Computed values

V(SO<sub>4</sub>)<sub>2</sub>Cl (C2/m)
functional: r²SCAN+rVV10
hole eff. mass (in-plane): 4.8 m_0
hole DOS mass m<sub>dh</sub>: 9.6 m_0
N<sub>v</sub> at 300 K: 7.5e+20 cm⁻³
ΔE to next VB (same spin): 0.16 eV
energy spacing ΔE between the α- and β-spin valence-band tops: 0.11 eV